When the S vacancy (V_S) in KNbS2 (P63/mmc) is calculated with r2SCAN with HSE06 band edges, the (0/−) charge transition level above the VBM is 1.01 eV and the (0/−) charge transition level below the CBM is 0.28 eV.

We ran r2SCAN with HSE06 band edges on the Li interstitial (Li_i) in anti-bixbyite magnesium nitride and found that its (+/0) charge transition level above the VBM is 2.72 eV and its (+/0) charge transition level below the CBM is 0.03 eV.

When a Sc dopant on a Mg site (Sc_Mg) in magnesium selenite (MgSeO3) (Pnma) is calculated with HSE06 hybrid DFT, the (+/−) charge transition level above the VBM is 3.53 eV and the (+/−) charge transition level below the CBM is 2.09 eV.

We ran HSE06 hybrid DFT on the Ba-Al pair (Ba_Hf–Al_Hf) in monoclinic hafnia (P21/c) (remark: the host may rearrange around Al_Hf–Ba_Hf(-1)) and found that its (−/3−) charge transition level above the VBM is 2.30 eV and its (−/3−) charge transition level below the CBM is 3.39 eV.

When a Ga self-interstitial (Ga_i) in hexagonal gallium sesquisulfide is calculated with DD-RSH-CAM, the (3+/+) charge transition level above the VBM is 2.08 eV, the (3+/+) charge transition level below the CBM is 1.43 eV, the (+/0) charge transition level above the VBM is 2.36 eV, the (+/0) charge transition level below the CBM is 1.15 eV, the (0/−) charge transition level above the VBM is 3.14 eV and the (0/−) charge transition level below the CBM is 0.37 eV.

When a Li dopant on a Sr site (Li_Sr) in SrMgP3O2N5 (P21/c) is calculated with r2SCAN with HSE06 band edges (remark: further charges may be stable), the (0/−) charge transition level above the VBM is 1.05 eV and the (0/−) charge transition level below the CBM is 4.56 eV.

We ran r2SCAN with HSE06 band edges on a Li dopant on a Sr site (Li_Sr) in Sr2MgH6 (P-3m1) and found that its (+/−) charge transition level above the VBM is 1.32 eV and its (+/−) charge transition level below the CBM is 2.40 eV.

We ran HSE06 hybrid DFT on a Ba dopant on a Rb site (Ba_Rb) in Rb2Zn2AsP (P-6m2) and found that its (+/0) charge transition level above the VBM is 1.16 eV and its (+/0) charge transition level below the CBM is 0.02 eV.

When the Se vacancy (V_Se) in CuZn2AlSe4 (I-42m) is calculated with r2SCAN with HSE06 band edges, the (2+/0) charge transition level above the VBM is 0.76 eV, the (2+/0) charge transition level below the CBM is 1.48 eV, the (0/−) charge transition level above the VBM is 1.76 eV, the (0/−) charge transition level below the CBM is 0.48 eV, the (−/2−) charge transition level above the VBM is 2.19 eV and the (−/2−) charge transition level below the CBM is 0.05 eV.

We ran r2SCAN+rVV10 with HSE06 band edges on a Pm dopant on a Ni site (Pm_Ni) in Cs2Ni3S4 (P63/mmc) (remark: 4f levels left out) and found that its (+/0) charge transition level above the VBM is 1.41 eV, its (+/0) charge transition level below the CBM is 0.97 eV and its (0/−) charge transition level above the VBM is 2.31 eV.

We ran r2SCAN with HSE06 band edges on interstitial N in Sr2ZnN2 (I4/mmm) and found that its (+/0) charge transition level above the VBM is 0.61 eV, its (+/0) charge transition level below the CBM is 1.06 eV, its (0/−) charge transition level above the VBM is 1.22 eV and its (0/−) charge transition level below the CBM is 0.45 eV.

When N on O's site in BaBiSbO6 (P-31c) is calculated with DD-RSH-CAM (remark: further charges may be stable), the (3+/2+) charge transition level above the VBM is 1.17 eV, the (3+/2+) charge transition level below the CBM is 3.77 eV, the (2+/+) charge transition level above the VBM is 2.29 eV and the (2+/+) charge transition level below the CBM is 2.65 eV.